First-principles data

r²SCAN predicts that tetragonal C2HfNb (space group P4/mmm) has an energy above hull of 16 meV/atom, a cohesive energy of 7.87 eV/atom, a states at Fermi level of 0.29 per eV per atom, an unenhanced Sommerfeld coefficient of 2.72 mJ/(mol K²), a density of 10.38 g/cm³ and a formation energy with spin-orbit coupling of -0.864 eV/atom.
PBEsol+DMFT predicts that CoIr5Ni3 (space group P31m) has an electronic heat capacity coefficient γ of 41.022 mJ/(mol K²).
r²SCAN predicts that NdCu9Al2 (space group I41/amd) has an energy above hull of 17 meV/atom, a states at Fermi level of 0.50 per eV per atom, an unenhanced Sommerfeld coefficient of 14.2 mJ/(mol K²) and a density of 7.68 g/cm³.
r²SCAN gives orthorhombic AuTi5Zn6 (space group Immm) an energy above hull of 83 meV/atom, a cohesive energy of 3.21 eV/atom, a states at Fermi level of 0.39 per eV per atom, an unenhanced Sommerfeld coefficient of 10.9 mJ/(mol K²), a density of 7.46 g/cm³ and a formation energy with spin-orbit coupling of -0.244 eV/atom.
r²SCAN predicts that monoclinic Cu3Pt2Zn4 (space group C2/m) has an energy above hull of 10 meV/atom, a cohesive energy of 3.56 eV/atom, a states at Fermi level of 0.25 per eV per atom, an unenhanced Sommerfeld coefficient of 5.22 mJ/(mol K²), a density of 11.77 g/cm³ and a formation energy with spin-orbit coupling of -0.332 eV/atom.
r2SCAN+rVV10 gives a-As48Si8Se26Te18 (remark: a learned potential made the glass) a vibrational entropy at 300 K of 4.87 k_B per atom and a zero-point energy of 28.3 meV/atom.
r²SCAN gives rhombohedral CInTi6 (space group R-3) an energy above hull of 80 meV/atom, a cohesive energy of 5.09 eV/atom, a states at Fermi level of 0.70 per eV per atom, an unenhanced Sommerfeld coefficient of 13.12 mJ/(mol K²) and a density of 5.26 g/cm³.
r2SCAN+rVV10 gives monoclinic Au2Te3Y (space group C2/m) an energy above hull of 95 meV/atom, a cohesive energy of 3.89 eV/atom, a states at Fermi level of 0.40 per eV per atom, an unenhanced Sommerfeld coefficient of 5.64 mJ/(mol K²), a density of 8.39 g/cm³ and a formation energy with spin-orbit coupling of -0.644 eV/atom.
r²SCAN predicts that Zr2CN (space group P4/mmm) has a vibrational entropy (50 K) of 2.4 J/(mol K), a vibrational entropy (100 K) of 14.0 J/(mol K), a vibrational entropy (200 K) of 44.4 J/(mol K), a vibrational entropy (298 K) of 72.0 J/(mol K), a vibrational entropy (600 K) of 132.4 J/(mol K) and a vibrational entropy (1000 K) of 180.8 J/(mol K).
r2SCAN+rVV10 gives rhombohedral Ge3La8Se5 (space group R-3m) an energy above hull of 4 meV/atom, a cohesive energy of 5.58 eV/atom, a states at Fermi level of 0.28 per eV per atom, an unenhanced Sommerfeld coefficient of 10.6 mJ/(mol K²) and a density of 6.10 g/cm³.
r²SCAN predicts that hexagonal Rh3Sc5 (space group P63/mcm) has an energy above hull of 42 meV/atom, a cohesive energy of 5.34 eV/atom, a states at Fermi level of 0.95 per eV per atom, an unenhanced Sommerfeld coefficient of 17.92 mJ/(mol K²) and a density of 5.89 g/cm³.
r²SCAN gives Zr2TiNiIr2Al3 (space group Amm2) an energy above hull of 54 meV/atom, a cohesive energy of 5.94 eV/atom, a states at Fermi level of 0.31 per eV per atom, an unenhanced Sommerfeld coefficient of 6.57 mJ/(mol K²), a density of 8.63 g/cm³ and a formation energy with spin-orbit coupling of -0.860 eV/atom.
a learned potential, quasi-harmonic to first order, at constant pressure, without any electrons' part, on a structure that the potential relaxed and DFT didn't predicts that orthorhombic CoHfV (space group Imma) has a heat capacity at constant pressure at 300 K by a learned potential of 70.8 J/(mol K).
r²SCAN gives orthorhombic LaN4Ta2 (space group Cmcm) an energy above hull of 4 meV/atom, a cohesive energy of 7.04 eV/atom, a states at Fermi level of 0.18 per eV per atom, an unenhanced Sommerfeld coefficient of 3.08 mJ/(mol K²), a density of 10.62 g/cm³ and a formation energy with spin-orbit coupling of -1.466 eV/atom.
r²SCAN gives Mn2RhS4 (space group C2/m) an energy above hull of 75 meV/atom, a cohesive energy of 4.20 eV/atom, a states at Fermi level of 0.19 per eV per atom, an unenhanced Sommerfeld coefficient of 3.15 mJ/(mol K²) and a density of 4.82 g/cm³.